Within EAM (force field), Co₁₂Ni₃Pd [P6̄m2] is found to have a Hill shear modulus of 64.24 GPa, a Hill Young's modulus E_H of 172.5 GPa, a C11 of 266.5 GPa, a C12 of 156.0 GPa, a C13 of 118.2 GPa and a C33 of 326.9 GPa.

Ti3VFe4 [P4/mmm] was studied in MACE-MPA-0 (machine-learned potential), where its Hill shear modulus equals 92.18 GPa, its Hill Young's modulus E_H equals 234.7 GPa, its C11 equals 297.7 GPa, its C12 equals 103.1 GPa, its C13 equals 108.0 GPa and its C33 equals 319.2 GPa.

Ti2Co8Zn3InGa2 [I4/mmm] was studied in PET-OMat-S (machine-learned potential), where its Hill shear modulus equals 73.81 GPa, its Hill Young's modulus E_H equals 192.8 GPa, its C11 equals 232.3 GPa, its C12 equals 127.3 GPa, its C13 equals 136.0 GPa and its C33 equals 225.7 GPa.

Ag2CuSiTe4 [I-42m] was studied in MACE-MPA-0 (machine-learned potential), where its Hill shear modulus equals 12.11 GPa, its Hill Young's modulus E_H equals 33.02 GPa, its C11 equals 48.41 GPa, its C12 equals 33.22 GPa, its C13 equals 36.55 GPa and its C33 equals 55.96 GPa.